First-principles data

Compound & Space group & Method & Result \\
\hline
tetragonal Sr$_{2}$Pd$_{4}$CuGe$_{3}$ & P$\bar{4}$m2 & r²SCAN & volume of the unit cell 194.2 Å³; number of atoms in the cell 10 \\
monoclinic Fe$_{7}$Ti$_{3}$O$_{15}$ & Cc & r2SCAN+U & volume of the unit cell 1040 Å³; number of atoms in the cell 100 \\
trigonal Al$_{2}$Ga$_{2}$N$_{3}$As & P3m1 & OFR2 & volume of the unit cell (8 atoms) 107.1 Å³ \\
cubic PdPtCuGe & F$\bar{4}$3m & r²SCAN & volume of the unit cell (Z = 4) 224.5 Å³ \\
monoclinic Sc$_{6}$BiP$_{2}$Se$_{3}$ & C2/m & r²SCAN & volume of the unit cell 504.7 Å³; number of atoms in the cell 24 \\
hexagonal CaGa$_{2}$ & P6/mmm & LDA & volume of the unit cell (Z = 1) 61.68 Å³ \\
monoclinic Ti$_{3}$TaNi$_{2}$Al$_{6}$ & P2/m & GGA-PBEsol & volume of the unit cell 175.1 Å³; number of atoms in the cell 12; volume per atom 14.59 Å³ \\
Ti3SSe5 & P3m1 & r2SCAN+rVV10 & volume of the unit cell (Z = 1) 194.2 Å³ \\